Ni2LaSi2 (No. 139) / PET-OMAD-S (machine-learned potential) / unit cell volume (Z = 2) 158.4 Å³